We ran MACE-MPA-0 (machine-learned potential) on Ta<sub>2</sub>S<sub>5</sub> [No. 15] and found that its lowest q = 0 optical phonon frequency ν<sub>opt</sub> (minus sign if imaginary) is 57.64 cm-1. When Eu<sub>2</sub>CdBi<sub>2</sub> [No. 36] is calculated with PBEsol, the lowest q = 0 optical phonon frequency ν<sub>opt</sub> (minus sign if imaginary) is 32.47 cm-1. When BaPb<sub>3</sub>S<sub>4</sub> [No. 65] (ε_[010] = -0.8%, uniaxial) is calculated with r2SCAN, the lowest q = 0 optical phonon frequency ν<sub>opt</sub> (minus sign if imaginary) is -68.80 cm-1. We ran r²SCAN+D3(BJ) on BaZnOSe [No. 186] (fixed BaZnOS cell) and found that its lowest q = 0 optical phonon frequency ν<sub>opt</sub> (minus sign if imaginary) is 57.36 cm-1, its ε<sub>∞</sub> (isotropic average) is 5.032, its direction-averaged n(0) is 2.243 and its birefringence Δn (n<sub>e</sub> − n<sub>o</sub>) is -0.236. When tetragonal hafnia is calculated with PBEsol, the lowest q = 0 optical phonon frequency ν<sub>opt</sub> (minus sign if imaginary) is 101.4 cm-1. We ran PET-MAD-S 1.6 (machine-learned potential) on Sn<sub>2</sub>HfSiO<sub>8</sub> [No. 12] and found that its lowest q = 0 optical phonon frequency ν<sub>opt</sub> (minus sign if imaginary) is 94.31 cm-1, its lattice thermal conductivity at 300 K, averaged over x, y and z is 10.88 W m-1 K-1 and its isotropic average of the lattice thermal conductivity tensor at 300 K in the absence of isotopic disorder is 11.02 W m-1 K-1. We ran PBEsol on Ag<sub>2</sub>CdSnTe<sub>4</sub> [No. 121] and found that its lowest q = 0 optical phonon frequency ν<sub>opt</sub> (minus sign if imaginary) is 28.18 cm-1, its lattice thermal conductivity at 300 K, averaged over x, y and z is 1.805 W m-1 K-1, its lattice thermal conductivity perpendicular to the c axis at 300 K is 1.845 W m-1 K-1, its lattice contribution to the c-axis thermal conductivity at 300 K is 1.723 W m-1 K-1 and its isotropic average of the lattice thermal conductivity tensor at 300 K in the absence of isotopic disorder is 1.814 W m-1 K-1. We ran r2SCAN on Ga<sub>2</sub>PSb [No. 160] (under biaxial strain of -1.2% in the (0001) plane) and found that its lowest q = 0 optical phonon frequency ν<sub>opt</sub> (minus sign if imaginary) is 41.25 cm-1. When rock-salt HfC [Fm-3m] (+2% biaxial strain in the (111) plane) is calculated with PBEsol, the lowest q = 0 optical phonon frequency ν<sub>opt</sub> (minus sign if imaginary) is 409.4 cm-1. When TaS2 [R-3m] (+6.75% shear strain between [11-20] and [1-100]) is calculated with r²SCAN+D3(BJ), the lowest q = 0 optical phonon frequency ν<sub>opt</sub> (minus sign if imaginary) is 218.8 cm-1. When Mg3Nb2O8 [C2/m] (-4.5% uniaxial strain along [001], other dimensions held) is calculated with PBEsol, the lowest q = 0 optical phonon frequency ν<sub>opt</sub> (minus sign if imaginary) is 121.8 cm-1. We ran r²SCAN+D3(BJ) on Hf<sub>3</sub>PtSe<sub>8</sub> [No. 164] (under biaxial strain of -1.6% in the (0001) plane) and found that its lowest q = 0 optical phonon frequency ν<sub>opt</sub> (minus sign if imaginary) is 15.34 cm-1.